Simulation summary

* F1 La3 Mo4 O16 (No. 2), vacant O site, Wyckoff 2i, at 0.45 0.83 0.0 in direct coordinates: r2SCAN with HSE06 band edges (remark: further charges may be stable) transition level above valence band (+2/+1) 3.40 eV, transition level below conduction band (+2/+1) 1.69 eV, transition level above valence band (+1/0) 3.59 eV, transition level below conduction band (+1/0) 1.50 eV
* As1 Ca1 Cu1 (No. 194), Co dopant on a Cu site: r2SCAN with HSE06 band edges (remark: further charges may be stable) transition level above valence band (0/-1) 0.35 eV, transition level below conduction band (0/-1) 0.16 eV